Calculated properties

evGW0@r2SCAN run on Rb₂SnCl₄I₂ (I4/mmm) finished: strong-absorption onset (α = 10 μm⁻¹) = 5.088 eV, reflectivity at 589 nm = 7.360 %, 589 nm refractive index = 1.745, optical constant k at λ = 589 nm = 0.000, 193 nm refractive index = 1.832, optical constant k at λ = 193 nm = 0.088